r2SCAN predicts that Ti4TaAl5 (space group P4/mmm, tetragonal) has a Ta-site Vzz of 15.7 ×10²¹ V/m², an EFG asymmetry parameter η at the Ta site of 0.00, a magnitude of e²qQ/h at the Ta site of 1207 MHz and a highest-frequency Ta NQR line of 259 MHz.